We ran r²SCAN with HSE06 band edges on a bromine-site vacancy (V(Br)) in orthorhombic La2NBr2F in Ibam (growth conditions giving the lowest defect formation energy) and found that its formation energy at the VBM for charge state +1 is -2.77 eV and its formation energy at the VBM for charge state -1 is 4.13 eV.
We ran r²SCAN with HSE06 band edges on a sulfur substitutional on oxygen (S(O)) in monoclinic CaO2 (calcium peroxide) in C2/c (in equilibrium with the host's decomposition products) and found that its formation energy at the VBM for charge state +1 is 6.96 eV and its formation energy at the VBM for charge state 0 is 8.72 eV.
When antisite zinc on the cadmium sublattice (Zn(Cd)) in cubic Zn3CdSe4 in P-43m (growth conditions giving the lowest defect formation energy) is calculated with r²SCAN with HSE06 band edges, the formation energy at the VBM for charge state +2 is 0.90 eV and the formation energy at the VBM for charge state 0 is -0.10 eV.
We ran r²SCAN with HSE06 band edges on an oxygen-site vacancy (v(O)) in beta-zinc pyrovanadate in C2/m (Wyckoff 2c, x = 0, y = 0, z = 0.5, in the chemical potential limit that most favors the defect) (remark: further charges may be stable; The perfect crystal gains by a distortion that a defect or a carrier set off in another calculation, so it is probably unstable at 0 K, and these numbers are for the undistorted form) and found that its formation energy at the VBM for charge state +2 is -4.56 eV and its formation energy at the VBM for charge state +1 is -1.20 eV.